Computed values

PBEsol+DMFT run on Ir2Rh in Immm, #71 finished: electronic heat capacity coefficient γ = 7.137 mJ/(mol K²)
PBEsol+DMFT run on TiGa7 in Fm-3m, #225, biaxially strained by -1% in the (001) plane finished: electronic heat capacity coefficient γ = 10.312 mJ/(mol K²)